According to r²SCAN+rVV10, a Cr (110)/Al-terminated 312 MAX-structured Ti3AlC2 (0001) stack has a W_sep of 3.47 J m⁻², a work of adhesion (limited to the metal's work of cohesion) of 3.47 J m⁻² and an interfacial distance of 2.15 Å.

According to r²SCAN+rVV10, As2Se3 (010) deposited on SrMg2Bi2 (0001) has a W_sep of 0.58 J m⁻², a shortest interatomic distance across the interface of 2.67 Å and an interface dipole of 0.41 eV.

According to r²SCAN+rVV10, SiSe2 (100) deposited on Bi2Te3 (0001) has a W_sep of 0.14 J m⁻², a shortest interatomic distance across the interface of 3.74 Å and an interface dipole of -0.06 eV.

According to r²SCAN+rVV10, Fm-3m BaF2(110) on I-42d MgSiAs2(001) has a W_sep of 0.461 J m⁻², a shortest interatomic distance across the interface of 1.91 Å and an interface dipole of -1.70 eV.

According to r²SCAN+rVV10, Be (0001) deposited on SiC2N4 (111) (remark: this method failed a lab check: work of separation) has a W_sep of 0.830 J m⁻².

According to r²SCAN+rVV10, YB12 (110) deposited on LiI (110) (remark: this method failed a lab check: work of separation) has a W_sep of 0.72 J m⁻².

At the r²SCAN+rVV10 level, I4/mcm W5Si3(101) on I4/mcm TiSb2(112) shows a W_sep of 2.65 J m⁻², a shortest interatomic distance across the interface of 2.56 Å and a Φ(W5Si3) − Φ(TiSb2) of 0.27 eV.

According to r²SCAN+rVV10, CaTe (100) deposited on Si (110), lattice match 4 has a W_sep of 0.798 J m⁻², a shortest interatomic distance across the interface of 2.78 Å and an interface dipole of -2.04 eV.

At the r²SCAN+rVV10 level, YCu5 (10-10) deposited on cubic TaN (100) shows a W_sep of 2.51 J m⁻², a shortest interatomic distance across the interface of 2.06 Å and a Φ(YCu5) − Φ(TaN) of 0.476 eV.

At the r²SCAN+rVV10 level, Pm-3m BaMoO3(100) on Immm Nb3B4(001) shows a W_sep of 3.39 J m⁻², a shortest interatomic distance across the interface of 2.06 Å and a Φ(BaMoO3) − Φ(Nb3B4) of -0.753 eV.

At the r²SCAN+rVV10 level, Im-3m Fe(100) on P4/mmm BaNb4O6(001) shows a W_sep of 2.73 J m⁻², a shortest interatomic distance across the interface of 1.96 Å and a Φ(Fe) − Φ(BaNb4O6) of 0.605 eV.

According to r²SCAN+rVV10, Im-3m Na(110) on P63/mmc Co(0001) has a W_sep of 1.51 J m⁻², a shortest interatomic distance across the interface of 2.81 Å and a Φ(Na) − Φ(Co) of -2.04 eV.

At the r²SCAN+rVV10 level, Ta2C (0001) deposited on Li3Sb (111) (remark: this method failed a lab check: work of separation) shows a W_sep of 1.66 J m⁻².

According to r²SCAN+rVV10, AlGaAs2 (112) [zincblende (110)] deposited on ScN (100) has a W_sep of 0.58 J m⁻², a shortest interatomic distance across the interface of 1.96 Å and an interface dipole of 1.79 eV.

At the r²SCAN+rVV10 level, an In (101)/caesium chloride-structured RuSi (110) stack shows a W_sep of 1.68 J m⁻², a work of adhesion (limited to the metal's work of cohesion) of 1.03 J m⁻², a Young–Dupré contact angle of 0 ° and an interfacial distance of 2.46 Å.

According to r²SCAN+rVV10, Cu2SnTe3 (010) deposited on SiC (110) (F-43m) (remark: this method failed a lab check: work of separation) has a W_sep of 1.65 J m⁻².

According to r²SCAN+rVV10, I41/amd ZrSiO4(110) on R-3m CsICl2(10-11) has a W_sep of 0.55 J m⁻², a shortest interatomic distance across the interface of 2.12 Å and an interface dipole of -0.80 eV.

According to r²SCAN+rVV10, CaTe (100) deposited on InSb (110) has a W_sep of 0.431 J m⁻², a shortest interatomic distance across the interface of 3.14 Å and an interface dipole of -0.756 eV.

According to r²SCAN+rVV10, Pnma YScO3(100) on Pnnm RuSb2(110) has a W_sep of 0.69 J m⁻², a shortest interatomic distance across the interface of 2.07 Å and an interface dipole of -0.69 eV.

At the r²SCAN+rVV10 level, P63/mmc Be(0001) on Fd-3m MgAl2O4(111), fit 2 (remark: this method failed a lab check: work of separation) shows a W_sep of 2.29 J m⁻².

At the r²SCAN+rVV10 level, ZrSiO4 (110) deposited on CuRhO2 (01-12) shows a W_sep of 1.08 J m⁻², a shortest interatomic distance across the interface of 2.06 Å and an interface dipole of 0.0416 eV.

At the r²SCAN+rVV10 level, P-62m Pt2Ge(10-10) on P4/nmm CuMnAs(100) shows a W_sep of 2.71 J m⁻², a shortest interatomic distance across the interface of 2.43 Å and a Φ(Pt2Ge) − Φ(CuMnAs) of 0.790 eV.

According to r²SCAN+rVV10, InSiTe3 (0001) deposited on tetragonal ZrO2 (101) has a W_sep of 0.317 J m⁻², a shortest interatomic distance across the interface of 3.26 Å and an interface dipole of -0.0576 eV.

At the r²SCAN+rVV10 level, PrScO3 (101) deposited on tetragonal PbTiO3 (100) shows a W_sep of 2.76 J m⁻², a shortest interatomic distance across the interface of 1.84 Å and an interface dipole of -0.67 eV.